HSE run on CrCo2Al in I4/mmm (remark: another spin order may be lower) finished: total magnetic moment per formula unit = 3.00 μB
r²SCAN+U run on TlFeF4 in C2/c finished: total magnetic moment per formula unit = 0.00 μB
LDA run on MnFe2PtPd2 in C2/m (remark: another spin order may be lower) finished: total magnetic moment per formula unit = 10.21 μB
HSE run on CsRb2RhO4 in I-4m2 (remark: another spin order may be lower) finished: total magnetic moment per formula unit = 2.0 μB
PBE+U run on Rb2VI6O18 in P-1 (remark: another spin order may be lower) finished: total magnetic moment per formula unit = 1.00 μB
r²SCAN run on Nb2N3 in P-4m2 finished: total magnetic moment per formula unit = 0.00 μB
HSE run on Ca3CoRhO6 in R-3c finished: total magnetic moment per formula unit = 0.00 μB
r²SCAN run on Ca3AgSi5 in P-62m finished: total magnetic moment per formula unit = 0.00 μB